Computed values

## scheelite-type TcAgO$_4$
r²SCAN with spin–orbit coupling results
undoped conductivity σ divided by scattering time τ at 900 K: 0.00060 ×10¹⁸ per Ω m s

## niobium palladium carbide (Nb$_3$PdC) [Cmcm]
r2SCAN results
mean Bader basin volume V$_{Bader}$ of Nb: 14.5 Å³
mean Bader basin volume V$_{Bader}$ of Pd: 20.9 Å³
mean Bader basin volume V$_{Bader}$ of C: 11.4 Å³

## RbLuF4 [P21/m]
HSE06 results
calculated band gap: 8.73 eV

## potassium erbium vanadium oxide (K$_3$ErV$_2$O$_8$) [P$\bar{3}$m1]
r2SCAN results
remark: without LO-TO splitting
ω$_{max}$(Γ): 967 cm⁻¹

## a-Sc$_{0.7}$B$_{0.3}$O$_{1.5}$/4H-SiC heterojunction
dielectric-dependent PBE0 results
remark: a learned potential made the glass
calculated insulator band gap: 6.71 eV

## bismuth chromium titanium oxide (BiCrTiO$_6$) [P4$_2$nm]
r²SCAN+U results
remark: without LO-TO splitting
ω$_{max}$(Γ): 743 cm⁻¹

## Zn$_5$Ca$_3$S$_5$Se$_3$ [P3m1]
r2SCAN results
direction-averaged optical dielectric constant: 5.000
n$_∞$ (orientational average): 2.236

## silver magnesium rhodium fluoride (AgMgRhF$_6$) [P$\bar{3}$1c], temp. 600 K
r2SCAN results
phonon frequency below which 50% of the heat is carried for a grain size of 100 nm: 54 cm⁻¹
phonon frequency below which 90% of the heat is carried for a grain size of 100 nm: 225 cm⁻¹